DFT results

CsTmZnTe3 (space group Cmcm, no. 63), F_Te, 8f site, fractional coordinates 0, 0.38, 0.55 | HSE (remark: 4f levels left out) | transition level above valence band (+1/-1) 1.50 eV | transition level below conduction band (+1/-1) 0.59 eV
La2Ag2O2TeSe (space group P4mm, no. 99), V_O | r2SCAN with HSE06 band edges (remark: further charges may be stable) | transition level above valence band (+2/+1) 0.85 eV | transition level below conduction band (+2/+1) 1.20 eV | transition level above valence band (+1/0) 1.80 eV | transition level below conduction band (+1/0) 0.24 eV
GaNbO4 (space group C2/m, no. 12), Fe_Nb | HSE | transition level above valence band (+1/0) 1.19 eV | transition level below conduction band (+1/0) 3.93 eV | transition level above valence band (0/-1) 1.47 eV | transition level below conduction band (0/-1) 3.65 eV
CaGe2O5 (space group P-1, no. 2), V_Ca | r2SCAN with HSE06 band edges | transition level above valence band (+2/+1) 0.31 eV | transition level below conduction band (+2/+1) 4.31 eV | transition level above valence band (-1/-2) 1.64 eV | transition level below conduction band (-1/-2) 2.98 eV
SbO2F (space group Cc, no. 9), V_Sb | r2SCAN with HSE06 band edges (remark: further charges may be stable) | transition level above valence band (0/-1) 2.54 eV | transition level below conduction band (0/-1) 0.69 eV | transition level above valence band (-1/-3) 3.12 eV | transition level below conduction band (-1/-3) 0.11 eV
Cs2NaErCl6 (space group Fm-3m, no. 225), Zr_Er | HSE (remark: further charges may be stable; 4f levels left out) | transition level above valence band (+1/0) 4.10 eV | transition level below conduction band (+1/0) 2.61 eV | transition level above valence band (0/-1) 5.67 eV | transition level below conduction band (0/-1) 1.04 eV
BaCuSeF (space group P4/nmm, no. 129), Se_F | r2SCAN with HSE06 band edges | transition level above valence band (0/-1) 0.10 eV | transition level below conduction band (0/-1) 2.45 eV
ZB InP, P_In-Cd_In pair | r²SCAN | transition level above valence band (+1/0) 0.93 eV | transition level above valence band (0/-1) 1.06 eV